DFT results

With GGA-PBEsol, we obtain for AlIrTaLi (F-43m, cubic) a cell volume per atom of 14.2 Å3/atom.